Simulation summary

At the r2SCAN level, In2Zn2Ba3 in C2/m shows a ρλ along the worst axis of 137 ×10⁻¹⁶ Ω m². According to r2SCAN, AgLaSrSi3 in Fmmm has a ρλ along the worst axis of 42.8 ×10⁻¹⁶ Ω m². According to r2SCAN, Pt2TiMgSr in I-4m2 has a ρλ along the worst axis of 27.3 ×10⁻¹⁶ Ω m². According to r2SCAN, AlCuPt in Fdd2 has a ρλ along the worst axis of 34.1 ×10⁻¹⁶ Ω m².